Simulation summary

Formula	Space group	Case	Functional	Remark	Result
KGaGeS$_{4}$	I$\bar{4}$	-	DFT (LDA)	-	lowest optical phonon at the zone centre (negative if imaginary) 72.95 cm⁻¹
ordered HgSe$_{0.4}$Te$_{0.6}$	R3m	fixed Cd$_{5}$Se$_{2}$Te$_{3}$ cell	DFT-PBEsol	-	lowest optical phonon at the zone centre (negative if imaginary) 15.35 cm⁻¹
Be$_{2}$CdZn$_{2}$Te$_{5}$	R3m	-	DFT-PBEsol	-	lowest optical phonon at the zone centre (negative if imaginary) 27.98 cm⁻¹; mean electronic relative permittivity 8.416; long-wavelength refractive index (mean over directions) 2.901
In$_{2}$Al$_{2}$NP$_{3}$	Amm2	(001) plane strained biaxially by -1.5%	DFT-PBEsol	-	lowest optical phonon at the zone centre (negative if imaginary) 44.73 cm⁻¹
Y$_{3}$AgZn$_{3}$Si$_{2}$	P$\bar{6}$2m	-	PET-OMat-S (machine-learned potential)	-	lowest optical phonon at the zone centre (negative if imaginary) 99.19 cm⁻¹
Zr$_{4}$GeC$_{2}$P	P$\bar{6}$m2	-	DFT-PBEsol	-	lowest optical phonon at the zone centre (negative if imaginary) 95.87 cm⁻¹; resistivity from phonons at 300 K (in the basal plane) 24.19 μΩ cm; resistivity from phonons at 300 K (along c) 77.21 μΩ cm; electron-phonon coupling constant λ 0.321; electrons' mean free path at 300 K 6.838 nm
Ag$_{2}$Au$_{2}$SnPbO$_{4}$	C2	+1% biaxial strain parallel to (001), zero out-of-plane strain	DFT (r2SCAN)	-	lowest optical phonon at the zone centre (negative if imaginary) 25.03 cm⁻¹; mean electronic relative permittivity 7.565; long-wavelength refractive index (mean over directions) 2.750
PbSnSSe	P2/m	uniaxially strained by -1.5% along [100], zero transverse strain	DFT (r2SCAN)	-	lowest optical phonon at the zone centre (negative if imaginary) -77.04 cm⁻¹
BaTiF$_{6}$	Cmme	-	SevenNet-l3i5+D3(BJ) (machine-learned potential)	-	lowest optical phonon at the zone centre (negative if imaginary) -70.41 cm⁻¹
TiV$_{2}$S$_{4}$Se$_{2}$	P$\bar{3}$m1	-	rVV10	-	lowest optical phonon at the zone centre (negative if imaginary) 25.65 cm⁻¹
NiWO4	P2/c	-	DFT-PBEsol	not the ground state	lowest optical phonon at the zone centre (negative if imaginary) 97.86 cm⁻¹
ordered In$_{0.25}$Al$_{0.75}$P$_{0.75}$As$_{0.25}$	P3m1	-	r2SCAN+D3(BJ)	-	lowest optical phonon at the zone centre (negative if imaginary) 57.67 cm⁻¹; mean electronic relative permittivity 7.975; long-wavelength refractive index (mean over directions) 2.824; birefringence (extraordinary less ordinary index) 0.080
In$_{4}$AsBi$_{3}$	P$\bar{4}$3m	-	hybrid DFT (HSE06)	-	lowest optical phonon at the zone centre (negative if imaginary) 29.95 cm⁻¹
ordered Rb$_{2}$S$_{0.5}$Se$_{0.5}$	P4/mmm	+1% biaxial strain parallel to (001), zero out-of-plane strain	HSE03+SOC	-	lowest optical phonon at the zone centre (negative if imaginary) 43.44 cm⁻¹
Ca2AlTaO6	Fm-3m	-	GAM	-	lowest optical phonon at the zone centre (negative if imaginary) -190.7 cm⁻¹; mean electronic relative permittivity 4.269; long-wavelength refractive index (mean over directions) 2.066; birefringence (extraordinary less ordinary index) 0.000
AlInGaBAs$_{4}$	Pm	at 3 gigapascals	PET-OMat-S (machine-learned potential)	-	lowest optical phonon at the zone centre (negative if imaginary) 51.49 cm⁻¹